Crystal	Symmetry	Theory	Result	experimental value
PtRhNiGe	Fmmm	r2SCAN	energy above hull (E_hull) 55 meV atom⁻¹; cohesive energy (E_coh) 5.25 eV/atom; electronic DOS g(EF) 0.47 per eV per atom; bare Sommerfeld coefficient 4.40 mJ/(mol K²); theoretical density 13.29 g/cm³; SOC-corrected formation energy -0.321 eV/atom	-
BSCCO-2212 (Cu2Bi2CaSr2O8)	Ccc2	r2SCAN+rVV10	energy above hull (E_hull) 18 meV atom⁻¹; cohesive energy (E_coh) 4.77 eV/atom; electronic DOS g(EF) 0.09 per eV per atom; bare Sommerfeld coefficient 3.1 mJ/(mol K²); theoretical density 6.58 g/cm³; SOC-corrected formation energy -1.909 eV/atom	Cu2Bi2CaSr2O8 (Bi2212): density 6.51 g/cm³ (maximum density of ceramics, approximate)
MgAl38SiSb40	P-42m	a learned potential, quasi-harmonic to first order, at constant pressure, without any electrons' part, on a structure that the potential relaxed and DFT didn't	MLIP-predicted specific heat at constant pressure at 300 K 1816 J/(mol K)	-
Ni2W4C	Fd-3m	r2SCAN	energy above hull (E_hull) 2 meV atom⁻¹; cohesive energy (E_coh) 7.04 eV/atom; electronic DOS g(EF) 0.53 per eV per atom; bare Sommerfeld coefficient 8.68 mJ/(mol K²); theoretical density 16.15 g/cm³; SOC-corrected formation energy -0.061 eV/atom	-
Cu9Al4 with Ni on 8 of 36 Cu sites	-	r2SCAN	relative volume change upon formation from the pure elements -4.76 %; formation enthalpy -0.298 eV/atom; ΔE vs. competing phases 0.034 eV/atom	-
Mn5Ge	Cmmm	r2SCAN	energy above hull (E_hull) 23 meV atom⁻¹; cohesive energy (E_coh) 3.42 eV/atom; electronic DOS g(EF) 0.66 per eV per atom; bare Sommerfeld coefficient 9.30 mJ/(mol K²); theoretical density 6.90 g/cm³	-
V3TiC2As2	Cm	PBEsol+DMFT	linear specific heat coefficient γ 8.064 mJ/(mol K²)	-
MgLa2CoAu	P4/mmm	PBEsol+DMFT	linear specific heat coefficient γ 7.010 mJ/(mol K²)	-
Ru5Si3	P63/mcm	r2SCAN	energy above hull (E_hull) 68 meV atom⁻¹; cohesive energy (E_coh) 6.11 eV/atom; electronic DOS g(EF) 0.54 per eV per atom; bare Sommerfeld coefficient 10.16 mJ/(mol K²); theoretical density 9.30 g/cm³	-
Sc6Si2Te3Se	C2/m	r2SCAN	energy above hull (E_hull) 9 meV atom⁻¹; cohesive energy (E_coh) 4.85 eV/atom; electronic DOS g(EF) 0.41 per eV per atom; bare Sommerfeld coefficient 11.5 mJ/(mol K²); theoretical density 4.74 g/cm³; SOC-corrected formation energy -1.273 eV/atom	-
Ni9TaY2	P4/mmm	r2SCAN	energy above hull (E_hull) 116 meV atom⁻¹; cohesive energy (E_coh) 5.07 eV/atom; electronic DOS g(EF) 0.23 per eV per atom; bare Sommerfeld coefficient 6.5 mJ/(mol K²); theoretical density 9.26 g/cm³; SOC-corrected formation energy -0.232 eV/atom	-
AgCu3Ca2Sb4	P-4m2	r2SCAN	energy above hull (E_hull) 61 meV atom⁻¹; cohesive energy (E_coh) 3.31 eV/atom; electronic DOS g(EF) 0.25 per eV per atom; bare Sommerfeld coefficient 6.0 mJ/(mol K²); theoretical density 6.42 g/cm³; SOC-corrected formation energy -0.417 eV/atom	-